Simulation summary

r2SCAN predicts that Hf4V2Al3C3 (C2/c) has a total magnetic moment per formula unit of 0.00 μB.
AM05 predicts that Ni5PtCo2 (P4/mmm) (remark: another spin order may be lower) has a total magnetic moment per formula unit of 7.16 μB.
vdW-DF-cx predicts that Ir3Mn (Pm-3m) (remark: other calculations of this phase find no net moment) has a total magnetic moment per formula unit of 2.09 μB.
r2SCAN predicts that TiHfSr2O6 (P4/mbm) has a total magnetic moment per formula unit of 0.00 μB.
r2SCAN gives Pt3Th3Sb4 (I-43d) a total magnetic moment per formula unit of 0.00 μB.
r2SCAN gives MnRbCsI6 (F-43m) (remark: another spin order may be lower) a total magnetic moment per formula unit of 3.00 μB.
r2SCAN+U gives UInCsBr6 (P-31c) a total magnetic moment per formula unit of 2.00 μB.
r2SCAN predicts that Cu2Rh3Ca (P6/mmm) has a total magnetic moment per formula unit of 0.00 μB.